[r2SCAN+rVV10] C12H8O4N2 (P-1): me* = 1.10 m_e
[r2SCAN] ZnSc6Se3S2 (C2/m): Zn 3d contribution to N(EF) in states per eV per Zn atom = 0.020, Sc 3d contribution to N(EF) in states per eV per Sc atom = 0.61, Se 4p contribution to N(EF) in states per eV per Se atom = 0.070, S 3p contribution to N(EF) in states per eV per S atom = 0.037